{"formula": "TiNiCu", "sg": "Pnma", "xc": "r2SCAN", "electrons per atom (filled shells, Ti 3d)": 3.0, "band centre from the Fermi level (filled shells, Ti 3d) [eV]": -2.28, "electrons per atom (filled shells, Ni 3d)": 8.8, "band centre from the Fermi level (filled shells, Ni 3d) [eV]": -2.08, "electrons per atom (filled shells, Cu 3d)": 9.7, "band centre from the Fermi level (filled shells, Cu 3d) [eV]": -3.58}
{"formula": "Ca₂₃CsO₃₂TaZr₃", "sg": "No. 42", "xc": "r2SCAN0", "density [g/cm³]": 3.81, "energy above competing phases [meV/atom]": 57}
{"formula": "MnO₆WZn₂", "sg": "No. 14", "xc": "r2SCAN+U", "sizes of spin moments (with spin-orbit coupling, Mn) [μB]": 4.11}
{"formula": "Ge₂Rh₄Zn", "sg": "No. 123", "xc": "r2SCAN", "wavelength (dip in reflectance) [nm]": 420, "reflectance (dip in reflectance) [%]": 42}
{"formula": "La2PdZn4Ga3", "sg": "P-4m2", "xc": "r2SCAN", "states at the Fermi level per eV per atom of its element (La 5d)": 0.77, "states at the Fermi level per eV per atom of its element (La 4f)": 0.089, "states at the Fermi level per eV per atom of its element (Pd 4d)": 0.20, "states at the Fermi level per eV per atom of its element (Zn 3d)": 0.013, "states at the Fermi level per eV per atom of its element (Ga 4s)": 0.029, "states at the Fermi level per eV per atom of its element (Ga 4p)": 0.37}
{"formula": "ZrFeCo", "sg": "Imma", "xc": "r2SCAN", "magnetic moment [μB per atom]": 0.93}
{"formula": "C₇H₇ClCuNO", "sg": "No. 14", "xc": "r2SCAN+rVV10", "volume [Å³ per atom]": 10.3}
{"formula": "FrInO2", "sg": "I-42d", "case": "+2% uniaxial strain along [100]", "xc": "SCAN+rVV10", "calculated band gap [eV]": 2.10}